DFT results

With DFT (r2SCAN), we obtain for L21 Cu2MnSn an energy above the hull (EAH) of 71 meV/atom, an energy of cohesion of 3.56 eV per atom, a density of states at the Fermi level of 0.25 per eV per atom, an unenhanced Sommerfeld coefficient γ of 2.40 mJ/(mol K²), a density ρ of 8.38 g cm⁻³ and a spin-orbit-corrected formation energy per atom of 0.007 eV per atom.

With r2SCAN+rVV10, we obtain for a-Sn0.57Ga0.33Zn0.1O1.735 (remark: a learned potential made the glass) a S_vib(300 K) of 2.35 k_B per atom and a phonon zero-point energy of 69.0 meV/atom.

Calculations on orthorhombic Ca5Ga2Sb6 (Pbam) with r2SCAN+rVV10, quasi-harmonic to first order, at constant pressure, with the electrons' part, if any yield a Cp(300 K) from r2SCAN of 318 J/(mol K).

Calculations on tetragonal MgZr2Mo (P4/mmm) with PBEsol+DMFT yield an electronic specific heat coefficient Cel/T of 8.828 mJ/(mol K²).

Calculations on tetragonal La2Pd3Sn4Ge (P-4m2) with DFT (r2SCAN) yield an energy above the hull (EAH) of 63 meV/atom, an energy of cohesion of 4.45 eV per atom, a density of states at the Fermi level of 0.46 per eV per atom, an unenhanced Sommerfeld coefficient γ of 10.9 mJ/(mol K²), a density ρ of 8.19 g cm⁻³ and a spin-orbit-corrected formation energy per atom of -0.734 eV per atom.

With r2SCAN+rVV10, we obtain for orthorhombic AgBi2SnS5 (Cmc2_1) an energy above the hull (EAH) of 96 meV/atom, an energy of cohesion of 3.34 eV per atom, a density of states at the Fermi level of 0.27 per eV per atom, an unenhanced Sommerfeld coefficient γ of 5.76 mJ/(mol K²), a density ρ of 6.24 g cm⁻³ and a spin-orbit-corrected formation energy per atom of -0.265 eV per atom.

Calculations on Fe0.72B0.28 metallic glass with DFT (r2SCAN) (remark: a learned potential made the glass) yield a S_vib(300 K) of 2.75 k_B per atom and a phonon zero-point energy of 54.3 meV/atom.

With PBEsol+DMFT, we obtain for tetragonal Fe4IrAl5 (P4/mmm) an electronic specific heat coefficient Cel/T of 45.81 mJ/(mol K²).